Simulation summary

Sr2Lu2Mn4O11 (space group Cmmm)
functional: PBE+U
unit cell volume: 460.9 Å³
number of formula units Z: 2

cubic LiGa₃ (space group Pm3̄m)
functional: r2SCAN
unit cell volume (Z = 1): 64.66 Å³

orthorhombic TiNbB₄ (space group Cmcm)
functional: r2SCAN
unit cell volume (Z = 4): 213.4 Å³
volume per atom: 8.890 Å³

ZnCd3TeSe3 (space group R3m)
functional: HSE06
unit cell volume (hexagonal axes): 694.1 Å³
number of atoms in the cell: 24
volume per atom: 28.92 Å³

tetragonal Sn₂HfO₄ (space group P4₂/mbc)
functional: CHGNet 0.3.0 (machine-learned potential)
unit cell volume (Z = 4): 478.8 Å³

trigonal Sn₃S₂Se₄ (space group P3̄m1)
functional: HSE06+D3
unit cell volume: 229.4 Å³
number of atoms in the cell: 9
volume per atom: 25.49 Å³

CSi3 (space group P-4m2)
functional: LDA
unit cell volume: 57.56 Å³
number of atoms in the cell: 4

orthorhombic MnCo₂Pt₅ (space group Cmmm)
functional: SevenNet-0 (machine-learned potential)
unit cell volume (Z = 2): 231.4 Å³

monoclinic InAl₇As₇P (space group Cm)
functional: r2SCAN
unit cell volume: 741.4 Å³
number of atoms in the cell: 32

rhombohedral CdFe₃O₄ (space group R3̄m)
functional: PBEsol
unit cell volume (hexagonal axes): 250.5 Å³
number of atoms in the cell: 24

orthorhombic Pb₅SSe₄ (space group Immm)
functional: r2SCAN
unit cell volume: 578.1 Å³
number of atoms in the cell: 20
volume per atom: 28.90 Å³

tetragonal SrCdCr₂O₈ (space group I4̄m2)
functional: PET-MAD-S 1.6 (machine-learned potential)
unit cell volume: 340.6 Å³
number of atoms in the cell: 24
volume per atom: 14.19 Å³

Cr3Si-type Ta₃Si
functional: PBEsol
unit cell volume (Z = 2): 130.9 Å³
volume per atom: 16.36 Å³

monoclinic W₄TeSe₇ (space group Cm)
functional: rVV10
unit cell volume: 529.4 Å³
number of atoms in the cell: 24
volume per atom: 22.06 Å³

monoclinic Nb₂Sn₂Te₅SSe₂ (space group Cm)
functional: r2SCAN+D3(BJ)
unit cell volume: 682.2 Å³
number of atoms in the cell: 24

monoclinic Sr₂As₂O₃Se₂ (space group C2)
functional: r2SCAN
unit cell volume: 400.3 Å³
number of atoms in the cell: 18

orthorhombic Zr₃Se₄ (space group Cmmm)
functional: r2SCAN
unit cell volume (Z = 2): 313.9 Å³

δ′-LiAl₃ (space group Pm3̄m)
functional: PBEsol
unit cell volume (4 atoms): 64.45 Å³
volume per atom: 16.11 Å³

tetragonal LiMnS₂ (space group I4̄2d)
functional: r2SCAN+rVV10
unit cell volume: 301.1 Å³
number of formula units Z: 4
volume per atom: 18.82 Å³

ScTiGe (space group P4/nmm)
functional: PBE
unit cell volume: 112.0 Å³
number of atoms in the cell: 6
volume per atom: 18.67 Å³

cubic Sr₂UNiO₆ (space group Fm3̄m)
functional: LDA+U
unit cell volume: 527.1 Å³
number of formula units Z: 4

tetragonal Li₄Ag₂BiSb (space group P4̄m2)
functional: MACE-MPA-0 (machine-learned potential)
unit cell volume (8 atoms): 152.4 Å³
volume per atom: 19.05 Å³

monoclinic CdHgZn₆Se₈ (space group Cm)
functional: Stillinger-Weber (force field)
unit cell volume (32 atoms): 766.9 Å³

hexagonal NaZn₂ (space group P6/mmm)
functional: PBEsol
unit cell volume (3 atoms): 54.14 Å³